Calculated properties

InSbO3 (R3m) (at a pressure of 6 GPa) was studied in PBEsol, where its lowest optical phonon at the zone centre (negative if imaginary) equals 121.0 cm⁻¹, its mean electronic relative permittivity equals 4.710, its long-wavelength refractive index (mean over directions) equals 2.170 and its birefringence (extraordinary less ordinary index) equals -0.101.
Within r2SCAN, Sr3ZrTi2O9 (P-3m1) is found to have an energy above hull of 21 meV/atom, a cohesive energy of 6.55 eV/atom and a density of 5.19 g/cm³.
Within r2SCAN, K3ScU2O9 (P-3m1) is found to have an electron density of states mass of 24 m_e, an effective density of conduction states at 300 K of 2.9e+21 per cm³, a distance to the next conduction band of 0.00 eV, a hole mass of 1.8 m_e, a hole density of states mass of 2.8 m_e and an effective density of valence states at 300 K of 1.2e+20 per cm³.
Within r2SCAN, CaMg3GeN4 (Cm) is found to have an electrons per atom (filled shells, Ge 4s) of 1.0, a band centre from the valence band top (filled shells, Ge 4s) of -10.95 eV, an electrons per atom (filled shells, Ge 4p) of 1.3, a band centre from the valence band top (filled shells, Ge 4p) of -4.28 eV, an electrons per atom (filled shells, N 2p) of 4.8 and a band centre from the valence band top (filled shells, N 2p) of -2.14 eV.